Computed values

r2SCAN+rVV10 run on ReKH2Cl8 (space group P-1) finished: largest spin moment within a sphere = 1.18 μB
r²SCAN run on gadolinium oxytelluride (space group I4/mmm) finished: largest spin moment within a sphere = 6.85 μB